With r2SCAN, we obtain for Ca4Ir8P7 [P21/m] a lightness (L*) of 73, a color coordinate a* of -2, a CIELAB yellow-blue coordinate b* of 3 and a C*$_{ab}$ of 3. With r2SCAN, we obtain for Ca2RhAl3 [P63/mmc] a lightness (L*) of 78, a color coordinate a* of 3, a CIELAB yellow-blue coordinate b* of -4 and a C*$_{ab}$ of 5. Calculations on NaAgCl$_{3}$ [R$\bar{3}$c, #167] with r2SCAN yield a lightness (L*) of 48, a color coordinate a* of -4, a CIELAB yellow-blue coordinate b* of 14 and a C*$_{ab}$ of 14. With r2SCAN, we obtain for SrCaNi$_{8}$Sn$_{4}$ [I422, #97] a lightness (L*) of 69, a color coordinate a* of 2, a CIELAB yellow-blue coordinate b* of 3 and a C*$_{ab}$ of 3. Calculations on Ca3MgRh8 [R3m] with r2SCAN yield a lightness (L*) of 86, a color coordinate a* of 3, a CIELAB yellow-blue coordinate b* of 5 and a C*$_{ab}$ of 5. With r2SCAN, we obtain for SrAu$_{2}$ [I4$_{1}$/amd, #141] a lightness (L*) of 75, a color coordinate a* of -5, a CIELAB yellow-blue coordinate b* of -3 and a C*$_{ab}$ of 6. Calculations on Hf2TaPt9 [P4/mmm] with r2SCAN yield a lightness (L*) of 78, a color coordinate a* of 3, a CIELAB yellow-blue coordinate b* of -4 and a C*$_{ab}$ of 5. Calculations on CoPdP [P4/nmm, #129] with r2SCAN yield a lightness (L*) of 74, a color coordinate a* of -3, a CIELAB yellow-blue coordinate b* of 7 and a C*$_{ab}$ of 8. Calculations on RuSb$_{2}$Te [Immm, #71] with r2SCAN+rVV10 yield a lightness (L*) of 76, a color coordinate a* of 0.00, a CIELAB yellow-blue coordinate b* of -1 and a C*$_{ab}$ of 1. With r2SCAN, we obtain for HfNiPd [Amm2, #38] a lightness (L*) of 75, a color coordinate a* of -1, a CIELAB yellow-blue coordinate b* of 2 and a C*$_{ab}$ of 2. Calculations on Mg$_{5}$Pd$_{4}$Zn$_{4}$ [I4/m, #87] with r2SCAN yield a lightness (L*) of 87, a color coordinate a* of 5, a CIELAB yellow-blue coordinate b* of 2 and a C*$_{ab}$ of 6. Calculations on AgAu$_{3}$Sn [Cmcm, #63] with r2SCAN yield a lightness (L*) of 87, a color coordinate a* of 0.00, a CIELAB yellow-blue coordinate b* of 4 and a C*$_{ab}$ of 4. Calculations on TiPd$_{6}$Au$_{5}$ [Cmmm, #65] with r2SCAN yield a lightness (L*) of 85, a color coordinate a* of 1, a CIELAB yellow-blue coordinate b* of 2 and a C*$_{ab}$ of 2. Calculations on Mg$_{3}$IrAl$_{3}$Ge$_{2}$ [P$\bar{6}$2m, #189] with r2SCAN yield a lightness (L*) of 77, a color coordinate a* of -6, a CIELAB yellow-blue coordinate b* of 4 and a C*$_{ab}$ of 7. Calculations on Pu$_{5}$Pt$_{3}$ [P6$_{3}$/mcm, #193] with r2SCAN yield a lightness (L*) of 81, a color coordinate a* of -1, a CIELAB yellow-blue coordinate b* of 4 and a C*$_{ab}$ of 4. With r2SCAN, we obtain for ScCuIn [P$\bar{6}$2m, #189] a lightness (L*) of 78, a color coordinate a* of -1, a CIELAB yellow-blue coordinate b* of 8 and a C*$_{ab}$ of 8. Calculations on Mg$_{2}$PdCu$_{2}$ [R$\bar{3}$m, #166] with r2SCAN yield a lightness (L*) of 85, a color coordinate a* of 2, a CIELAB yellow-blue coordinate b* of 14 and a C*$_{ab}$ of 14. Calculations on Cu$_{2}$TaGe [P4/mmm, #123] with r2SCAN yield a lightness (L*) of 74, a color coordinate a* of -2, a CIELAB yellow-blue coordinate b* of 0.00 and a C*$_{ab}$ of 2. Calculations on La$_{2}$AuGa [P2$_{1}$/m, #11] with r2SCAN yield a lightness (L*) of 80, a color coordinate a* of -4, a CIELAB yellow-blue coordinate b* of 7 and a C*$_{ab}$ of 8. Calculations on Au$_{4}$InBiSb$_{2}$ [I4/mmm, #139] with r2SCAN yield a lightness (L*) of 92, a color coordinate a* of 0.00, a CIELAB yellow-blue coordinate b* of -2 and a C*$_{ab}$ of 2. Calculations on BaVN$_{3}$ [Cmcm, #63] with r2SCAN yield a lightness (L*) of 71, a color coordinate a* of -2, a CIELAB yellow-blue coordinate b* of 7 and a C*$_{ab}$ of 7. Calculations on Na$_{2}$Li$_{5}$Sn$_{4}$ [R$\bar{3}$m, #166] with r2SCAN yield a lightness (L*) of 67, a color coordinate a* of 2, a CIELAB yellow-blue coordinate b* of -7 and a C*$_{ab}$ of 7. Calculations on Ca$_{6}$Ag$_{5}$Al [Immm, #71] with r2SCAN yield a lightness (L*) of 78, a color coordinate a* of 2, a CIELAB yellow-blue coordinate b* of 9 and a C*$_{ab}$ of 9. Calculations on PtCu$_{2}$Au [P4/mmm, #123] with r2SCAN yield a lightness (L*) of 83, a color coordinate a* of 1, a CIELAB yellow-blue coordinate b* of 6 and a C*$_{ab}$ of 6.